RbMgSb [P4/nmm], (100) surface, 7.3 Å film | WC (remark: doubtful: it includes the strain energy of another functional's geometry) | surface energy σ 0.49 J m⁻²
In5As3Se3 [Cm, no. 8], (110) surface | r2SCAN (remark: may be polar) | surface energy σ 0.58 J m⁻²
VMo4 [C2/m, no. 12], (010) surface, 8.7 Å thick | PBEsol | surface energy σ 3.14 J m⁻²
spinel MgSc2Se4, (310) surface | r2SCAN+rVV10 | surface energy σ 0.77 J m⁻²
BaCu2Ga2 [I4/mmm, no. 139], (112) surface | r2SCAN | surface energy σ 0.80 J m⁻²
Mg2TeO5 [C2/c, no. 15], (20-1) surface | r2SCAN+rVV10 | surface energy σ 1.58 J m⁻²
HfZr2N3 [I4/mmm, no. 139], (001) surface | r2SCAN+rVV10 | surface energy σ 1.88 J m⁻²
CaPb15Tm8Sb8O48 [P1, no. 1], (10-1) surface | r2SCAN | surface energy σ 0.84 J m⁻²
MgGa2SnN4 [I-42m], (111) surface | r2SCAN (remark: may be polar) | surface energy σ 2.25 J m⁻²
Cu2HgGeSeS3 [Cm, no. 8], (010) surface | r2SCAN | surface energy σ 0.47 J m⁻²
NbPdSi [Pnma, no. 62], (101) surface | r2SCAN | surface energy σ 2.35 J m⁻²
MnNi7 [Fm-3m, no. 225], (331) surface | r2SCAN | surface energy σ 2.38 J m⁻²